First-principles data

Q: What does r2SCAN with HSE06's shift give for a-Y–Sr–O–N (26.7 at.% Y, 17.8 at.% Sr, 51.1 at.% O and 4.4 at.% N) (remark: a learned potential made the glass)?
A: The calculated optical band gap (Tauc) is 3.516 eV and the index of refraction (n) for 633 nm light is 1.991.

Task: estimate the r2SCAN with HSE06's shift result for a-GeSbTeSe (atomic ratio Ge:Sb:Te:Se = 30:8:27:35) (remark: a learned potential made the glass; this method failed a lab check: Tauc gap, between like materials).
Answer: calculated optical band gap (Tauc) 0.886 eV

Task: estimate the r2SCAN with HSE06's shift result for amorphous P15Se55Te30 (remark: a learned potential made the glass; this method failed a lab check: Tauc gap, between like materials).
Answer: calculated optical band gap (Tauc) 1.031 eV

Q: What does r2SCAN with HSE06's shift give for a-Al–Zr–Hf–O–N (14.6 at.% Al, 13.9 at.% Zr, 10 at.% Hf, 44.9 at.% O and 16.6 at.% N) (remark: a learned potential made the glass)?
A: The calculated optical band gap (Tauc) is 3.833 eV and the index of refraction (n) for 633 nm light is 2.215.

Q: What does r2SCAN with HSE06's shift give for a-Si–Ca–O–N (27.3 at.% Si, 15.4 at.% Ca, 32.1 at.% O and 25.2 at.% N) (remark: a learned potential made the glass)?
A: The calculated optical band gap (Tauc) is 5.047 eV and the index of refraction (n) for 633 nm light is 1.812.

Q: What does r2SCAN with HSE06's shift give for amorphous As24Ga5Se71 (remark: a learned potential made the glass; this method failed a lab check: Tauc gap, between like materials)?
A: The calculated optical band gap (Tauc) is 1.508 eV.

Task: estimate the r2SCAN with HSE06's shift result for a-Si–K–Na–O (23.9 at.% Si, 12.8 at.% K, 6 at.% Na and 57.3 at.% O) (remark: a learned potential made the glass).
Answer: calculated optical band gap (Tauc) 5.56 eV and index of refraction (n) for 633 nm light 1.499

Task: estimate the r2SCAN with HSE06's shift result for a-GePTe (atomic ratio Ge:P:Te = 39:5:56) (remark: a learned potential made the glass; this method failed a lab check: Tauc gap, between like materials).
Answer: calculated optical band gap (Tauc) 0.378 eV

Task: estimate the r2SCAN with HSE06's shift result for amorphous Bi53Ti30Si17 oxide (remark: a learned potential made the glass).
Answer: calculated optical band gap (Tauc) 3.762 eV and index of refraction (n) for 633 nm light 2.252

Q: What does r2SCAN with HSE06's shift give for a-GeAsTe (atomic ratio Ge:As:Te = 23:42:35) (remark: a learned potential made the glass; this method failed a lab check: Tauc gap, between like materials)?
A: The calculated optical band gap (Tauc) is 0.624 eV.

Task: estimate the r2SCAN with HSE06's shift result for a-Bi–Zr–Zn–O (22 at.% Bi, 10.6 at.% Zr, 6.7 at.% Zn and 60.8 at.% O) (remark: a learned potential made the glass).
Answer: calculated optical band gap (Tauc) 3.334 eV and index of refraction (n) for 633 nm light 2.362

Q: What does r2SCAN with HSE06's shift give for a-Hf–Zr–Ta–O (19.1 at.% Hf, 11.9 at.% Zr, 2 at.% Ta and 67 at.% O) (remark: a learned potential made the glass)?
A: The calculated optical band gap (Tauc) is 5.09 eV and the index of refraction (n) for 633 nm light is 2.129.

Q: What does r2SCAN with HSE06's shift give for a-Hf–Si–Al–O (18.3 at.% Hf, 12.2 at.% Si, 3.4 at.% Al and 66.1 at.% O) (remark: a learned potential made the glass)?
A: The calculated optical band gap (Tauc) is 5.852 eV and the index of refraction (n) for 633 nm light is 1.833.

Task: estimate the r2SCAN with HSE06's shift result for amorphous Ge14Se75Te11 (remark: a learned potential made the glass; this method failed a lab check: Tauc gap, between like materials).
Answer: calculated optical band gap (Tauc) 1.421 eV

Q: What does r2SCAN with HSE06's shift give for a-Si–Ti–O (25.7 at.% Si, 7.7 at.% Ti and 66.7 at.% O) (remark: a learned potential made the glass)?
A: The calculated optical band gap (Tauc) is 5.004 eV and the index of refraction (n) for 633 nm light is 1.610.